Simulation summary

r²SCAN run on CuGeMnS4 [Imma] finished: cell volume V (Z = 4) = 495.3 Å³, volume per atom = 17.69 Å³
r²SCAN run on LiZn2 [I41/amd] finished: conventional cell volume (Z = 8) = 331.4 Å³, volume per atom = 13.81 Å³
GGA-PBEsol run on HgBe3S3Se [P3m1] finished: conventional cell volume (8 atoms) = 138.2 Å³, volume per atom = 17.28 Å³
PET-OMat-S (machine-learned potential) run on 2H-SiC [P63mc] finished: unit cell volume (4 atoms) = 42.01 Å³